Computed values

compound & symmetry & method & K$_{0}$ [GPa] \\
\hline
orthorhombic La$_{3}$SnSi & Cmmm, orthorhombic & r2SCAN & 53 \\